DFT results

Na3Ca2TeO6 [C2/m]
functional: DFT (r2SCAN)
energy above the hull (EAH): 90 meV per atom
atomisation energy per atom: 4.32 eV/atom
total density of states (TDOS) at E$_F$: 0.14 per eV per atom
unenhanced Sommerfeld coefficient γ: 4.0 mJ/(mol K²)
crystallographic density D$_x$: 3.88 g/cc
spin-orbit-corrected formation energy per atom: -2.093 eV/atom

amorphous 51TiO$_2$·49MgO
functional: r2SCAN+rVV10
remark: a learned potential made the glass
vibrational entropy at 300 K: 2.00 k_B per atom
zero-point vibrational energy (ZPVE): 74.6 meV per atom

orthorhombic CaMnOS [Cmc2$_1$, No. 36]
functional: DFT (r2SCAN)
phonon entropy at 50 K: 7.6 J/(mol K)
phonon entropy at 100 K: 28.8 J/(mol K)
phonon entropy at 200 K: 71.2 J/(mol K)
phonon entropy at 298 K: 104.0 J/(mol K)
phonon entropy at 600 K: 168.4 J/(mol K)
phonon entropy at 1000 K: 218.4 J/(mol K)

monoclinic FePt$_3$Cu [C2/c, No. 15]
functional: DFT (r2SCAN)
energy above the hull (EAH): 52 meV per atom
atomisation energy per atom: 5.36 eV/atom
total density of states (TDOS) at E$_F$: 0.62 per eV per atom
unenhanced Sommerfeld coefficient γ: 7.35 mJ/(mol K²)
crystallographic density D$_x$: 16.59 g/cc
spin-orbit-corrected formation energy per atom: -0.218 eV/atom

hexagonal LaPd$_2$Al$_3$ [P6/mmm, No. 191]
functional: PET-OMAD-S (machine-learned potential)
lowest zone-center optical phonon frequency (negative if imaginary): 94.99 cm⁻¹
average linear CTE at 300 K: 14.17 ppm/K
mean Gruneisen parameter ⟨γ⟩ (300 K): 1.986
C$_P$(T = 300 K): 144.06 J/(mol K)
298.15 K entropy: 209.04 J/(mol K)

tetragonal Cd$_4$BeS$_5$ [I-4, No. 82]
functional: DFT (r2SCAN)
phonon entropy at 50 K: 50 J/(mol K)
phonon entropy at 100 K: 119 J/(mol K)
phonon entropy at 200 K: 235 J/(mol K)
phonon entropy at 298 K: 320 J/(mol K)
phonon entropy at 600 K: 484 J/(mol K)
phonon entropy at 1000 K: 609 J/(mol K)

monoclinic Na$_2$InUTe$_4$ [P2/m, No. 10]
functional: r2SCAN+rVV10
energy above the hull (EAH): 35 meV per atom
atomisation energy per atom: 3.53 eV/atom
total density of states (TDOS) at E$_F$: 0.20 per eV per atom
unenhanced Sommerfeld coefficient γ: 3.76 mJ/(mol K²)
crystallographic density D$_x$: 6.02 g/cc
spin-orbit-corrected formation energy per atom: -0.908 eV/atom

Ti6ZnSe2 [P-62m]
functional: DFT (r2SCAN)
energy above the hull (EAH): 43 meV per atom
atomisation energy per atom: 4.49 eV/atom
total density of states (TDOS) at E$_F$: 0.39 per eV per atom
unenhanced Sommerfeld coefficient γ: 8.37 mJ/(mol K²)
crystallographic density D$_x$: 5.88 g/cc

NiSn with 4/10 substitution of Ni atoms by Cu and 5/10 substitution of Sn atoms by Pb
functional: DFT (r2SCAN)
remark: it fails the test of stability
volume change relative to the constituent elements: -8.25 %
enthalpy of formation: -0.0345 eV/atom
ΔE vs. competing phases: 0.1137 eV/atom

amorphous 46Ga$_2$O$_3$·54ZnO
functional: r2SCAN+rVV10
remark: a learned potential made the glass
vibrational entropy at 300 K: 2.50 k_B per atom
zero-point vibrational energy (ZPVE): 67.0 meV per atom

hexagonal perovskite RbNiCl$_3$
functional: r2SCAN+U
phonon entropy at 50 K: 32.0 J/(mol K)
phonon entropy at 100 K: 78.5 J/(mol K)
phonon entropy at 200 K: 148.5 J/(mol K)
phonon entropy at 298 K: 195.0 J/(mol K)
phonon entropy at 600 K: 279.5 J/(mol K)
phonon entropy at 1000 K: 343.0 J/(mol K)

brannerite-type MnV$_2$O$_6$ [C2/m, No. 12]
functional: r2SCAN+U
phonon entropy at 50 K: 8.1 J/(mol K)
phonon entropy at 100 K: 37.8 J/(mol K)
phonon entropy at 200 K: 106.2 J/(mol K)
phonon entropy at 298 K: 164.7 J/(mol K)
phonon entropy at 600 K: 295.2 J/(mol K)
phonon entropy at 1000 K: 403.2 J/(mol K)
expt.: standard entropy = 198.7 J/(mol K) (298 K)

Fe$_{56}$Hf$_{18}$Ta$_{10}$Si$_{16}$ glass
functional: DFT (r2SCAN)
remark: a learned potential made the glass
vibrational entropy at 300 K: 3.88 k_B per atom
zero-point vibrational energy (ZPVE): 35.1 meV per atom

rhombohedral Ni$_3$AgZn$_4$ [R-3m, No. 166]
functional: DFT (r2SCAN)
energy above the hull (EAH): 74 meV per atom
atomisation energy per atom: 2.97 eV/atom
total density of states (TDOS) at E$_F$: 0.47 per eV per atom
unenhanced Sommerfeld coefficient γ: 8.88 mJ/(mol K²)
crystallographic density D$_x$: 9.02 g/cc

ScIn3S6 [R3]
functional: DFT (r2SCAN)
phonon entropy at 50 K: 33 J/(mol K)
phonon entropy at 100 K: 101 J/(mol K)
phonon entropy at 200 K: 224 J/(mol K)
phonon entropy at 298 K: 311 J/(mol K)
phonon entropy at 600 K: 478 J/(mol K)
phonon entropy at 1000 K: 603 J/(mol K)

BaLaRuIn2 [P4/mmm]
functional: DFT (r2SCAN)
energy above the hull (EAH): 79 meV per atom
atomisation energy per atom: 3.86 eV/atom
total density of states (TDOS) at E$_F$: 0.76 per eV per atom
unenhanced Sommerfeld coefficient γ: 8.90 mJ/(mol K²)
crystallographic density D$_x$: 6.66 g/cc

orthorhombic La$_5$AgZn$_2$ [Ibam, No. 72]
functional: DFT (r2SCAN)
energy above the hull (EAH): 43 meV per atom
atomisation energy per atom: 3.39 eV/atom
total density of states (TDOS) at E$_F$: 0.99 per eV per atom
unenhanced Sommerfeld coefficient γ: 18.64 mJ/(mol K²)
crystallographic density D$_x$: 6.42 g/cc

orthorhombic Rb$_2$P$_3$ [Fmmm, No. 69]
functional: r2SCAN+rVV10
phonon entropy at 50 K: 35.5 J/(mol K)
phonon entropy at 100 K: 83.0 J/(mol K)
phonon entropy at 200 K: 148.0 J/(mol K)
phonon entropy at 298 K: 192.0 J/(mol K)
phonon entropy at 600 K: 274.5 J/(mol K)
phonon entropy at 1000 K: 337.5 J/(mol K)

tetragonal Y$_2$CoCu$_3$Ga$_4$ [P-4m2, No. 115]
functional: DFT (r2SCAN)
energy above the hull (EAH): 19 meV per atom
atomisation energy per atom: 4.06 eV/atom
total density of states (TDOS) at E$_F$: 0.40 per eV per atom
unenhanced Sommerfeld coefficient γ: 9.3 mJ/(mol K²)
crystallographic density D$_x$: 7.03 g/cc

orthorhombic YAgSi$_2$ [Cmcm, No. 63]
functional: DFT (r2SCAN)
energy above the hull (EAH): 13 meV per atom
atomisation energy per atom: 4.57 eV/atom
total density of states (TDOS) at E$_F$: 0.23 per eV per atom
unenhanced Sommerfeld coefficient γ: 2.16 mJ/(mol K²)
crystallographic density D$_x$: 5.62 g/cc

Ni$_3$Ga$_4$:Zn (16 Zn_Ga per 32 Ga sites)
functional: DFT (r2SCAN)
volume change relative to the constituent elements: -8.84 %
enthalpy of formation: -0.345 eV/atom
ΔE vs. competing phases: -0.015 eV/atom

monoclinic CuMn$_2$O$_5$ [Cc, No. 9]
functional: r2SCAN+U
energy above the hull (EAH): 57 meV per atom
total density of states (TDOS) at E$_F$: 0.02 per eV per atom
unenhanced Sommerfeld coefficient γ: 0.48 mJ/(mol K²)
crystallographic density D$_x$: 5.45 g/cc

hexagonal Pa$_3$Ru$_2$RhGa$_3$ [P-62m, No. 189]
functional: DFT (r2SCAN)
energy above the hull (EAH): 0.0 meV per atom
atomisation energy per atom: 5.80 eV/atom
total density of states (TDOS) at E$_F$: 0.69 per eV per atom
unenhanced Sommerfeld coefficient γ: 14.67 mJ/(mol K²)
crystallographic density D$_x$: 11.92 g/cc
spin-orbit-corrected formation energy per atom: -0.761 eV/atom

orthorhombic La$_2$Pt$_5$Al$_3$ [Ibam, No. 72]
functional: DFT (r2SCAN)
energy above the hull (EAH): 60 meV per atom
atomisation energy per atom: 5.85 eV/atom
total density of states (TDOS) at E$_F$: 0.55 per eV per atom
unenhanced Sommerfeld coefficient γ: 12.9 mJ/(mol K²)
crystallographic density D$_x$: 11.37 g/cc
spin-orbit-corrected formation energy per atom: -1.124 eV/atom

monoclinic Pd$_3$Ni$_7$ [C2/m, No. 12], (1 0 0) face, slab thickness = 12.7 Å
functional: PBEsol+DMFT
electronic specific heat coefficient C$_{el}$/T: 248.9 mJ/(mol K²)

rhombohedral NiScF$_6$ [R-3, No. 148]
functional: r2SCAN+U
phonon entropy at 50 K: 11.2 J/(mol K)
phonon entropy at 100 K: 45.6 J/(mol K)
phonon entropy at 200 K: 120.8 J/(mol K)
phonon entropy at 298 K: 181.6 J/(mol K)
phonon entropy at 600 K: 308.0 J/(mol K)
phonon entropy at 1000 K: 406.4 J/(mol K)

monoclinic Rh$_4$SiSb$_3$ [Pm, No. 6]
functional: DFT (r2SCAN)
energy above the hull (EAH): 59 meV per atom
atomisation energy per atom: 4.82 eV/atom
total density of states (TDOS) at E$_F$: 0.34 per eV per atom
unenhanced Sommerfeld coefficient γ: 6.40 mJ/(mol K²)
crystallographic density D$_x$: 9.56 g/cc
spin-orbit-corrected formation energy per atom: -0.559 eV/atom

cubic LiFe$_3$C [Pm-3m, No. 221]
functional: PBEsol+DMFT
electronic specific heat coefficient C$_{el}$/T: 79.55 mJ/(mol K²)

AsP [C2/m]
functional: r2SCAN+rVV10
energy above the hull (EAH): 65 meV per atom
atomisation energy per atom: 3.24 eV/atom
total density of states (TDOS) at E$_F$: 0.10 per eV per atom
unenhanced Sommerfeld coefficient γ: 0.46 mJ/(mol K²)
crystallographic density D$_x$: 4.58 g/cc

cubic VMnFeGa [F-43m, No. 216], +2.4% [111] uniaxial strain
functional: PBEsol+DMFT
electronic specific heat coefficient C$_{el}$/T: 18.532 mJ/(mol K²)

FeGe2 [I4/mcm]
functional: PBEsol+DMFT
electronic specific heat coefficient C$_{el}$/T: 32.49 mJ/(mol K²)

BaNiAuSn2 [P4/nmm]
functional: DFT (r2SCAN)
energy above the hull (EAH): 70 meV per atom
atomisation energy per atom: 3.83 eV/atom
total density of states (TDOS) at E$_F$: 0.52 per eV per atom
unenhanced Sommerfeld coefficient γ: 6.10 mJ/(mol K²)
crystallographic density D$_x$: 8.77 g/cc
spin-orbit-corrected formation energy per atom: -0.509 eV/atom